Calculated properties

[DFT-r2SCAN] Ac3Os4Ge13 (I-4m2): magnetic moment = 0.00 μB/formula unit
[DFT-PBEsol] GaTi4N3 (P63/mmc): magnetic moment = 0.00 μB per formula unit
[PBEsol+U] CuTa2O6 (P42/mnm) (remark: other calculations of this phase find no net moment): total spin moment per formula unit = 1.00 μB
[r2SCAN+D3(BJ)-ATM] Nb2MoVS8 (Pmm2) (remark: another spin order may be lower): net magnetic moment = 2.28 μB/formula unit
[DFT-HSE06] Cs4CrSe2S2 (C2) (remark: another spin order may be lower): total magnetic moment per formula unit = 2.00 μB
[DFT-PBE] Mn2As (P4/nmm): magnetic moment per formula unit = 0.00 μB
[DFT-r2SCAN] CaPdBN (P4/nmm): net magnetic moment = 0.00 μB/formula unit
[DFT-r2SCAN] Pt8Sn (P-31m): total spin moment per formula unit = 0.00 μB
[DFT-r2SCAN] NaAgSe (P4/nmm): total spin moment per formula unit = 0.00 μB
[DFT-r2SCAN] Sr5GeAs2 (C2/c): net moment per formula unit = 0.00 μB
[r2SCAN+U] Rb2LiFeF6 (Fm-3m): net moment per formula unit = 0.00 μB
[optB86b-vdW] CsLiAl4Sb2Te4 (Imm2): total spin moment per formula unit = 0.00 μB
[r2SCAN+U] Co2P2O7 (C2/m): magnetic moment = 0.00 μB/formula unit
[DFT-PBE] KFe2P2 (I4/mmm): magnetic moment per formula unit = 0.00 μB
[DFT (LDA)] CoV2RuO6 (R3) (remark: another spin order may be lower): net magnetic moment = 2.99 μB per formula unit
[r2SCAN+rVV10] Rb6Na4Tl12Pb (Im-3): total magnetic moment = 0.00 μB/formula unit
[vdW-DF3-opt2] Ta5Se2 (I4/mmm): net magnetic moment = 0.00 μB per formula unit
[RPBE] cubic Laves phase ZrFe2: net magnetic moment = 2.99 μB per formula unit
[DFT-r2SCAN] Mn3FeCo4 (P4/mmm): magnetic moment per formula unit = 17.12 μB
[DFT-PBEsol] EuO (Fm-3m): total magnetic moment = 6.92 μB/formula unit
[r2SCAN+rVV10] Hg3MoO6 (C2): magnetic moment = 0.00 μB/formula unit
[DFT-r2SCAN] Hf4TiCu (P4/mmm): magnetic moment = 0.00 μB per formula unit
[DFT-r2SCAN] CaFe2PdO6 (C2/c): total spin moment = 0.00 μB/formula unit
[DFT-r2SCAN] Rb2NbMnF6 (Fm-3m) (remark: doubtful: a reported test of magnetic order or of stability may not show what is said of it; another spin order may be lower): net magnetic moment per f.u. = 2.0 μB
[r2SCAN+rVV10] NaCl-type SnAs: total spin moment = 0.00 μB/formula unit
[revPBE] NiPd (P-6m2): total magnetic moment = 1.07 μB per formula unit
[DFT-r2SCAN] LiZnAlF6 (P312): total magnetic moment = 0.00 μB per formula unit
[DFT-PBEsol] Na2InSn (Pmmm): net magnetic moment per f.u. = 0.00 μB
[DFT-r2SCAN] Fe4Zn (Fmmm) (remark: the magnetic order is undecided): magnetic moment = 10.55 μB/formula unit
[r2SCAN+rVV10] Sr2La5O3N4 (I4/mmm): magnetic moment = 0.00 μB per formula unit
[optB88-vdW] Ti2Mo2CN3 (P3m1) (remark: doubtful; another spin order may be lower): magnetic moment = 0.98 μB per formula unit
[DFT-PBE] CuS2 (Pa-3): magnetic moment per formula unit = 0.00 μB